Simulation summary

Compound, Space group, Method, Result
SnSi2, P3m1, GFN1-xTB (tight binding), unit cell volume (Z = 4) 301.2 Å³
orthorhombic Sc₄SbP₂S, #65, PET-MAD-S 1.6 (machine-learned potential), unit cell volume (Z = 2) 321.9 Å³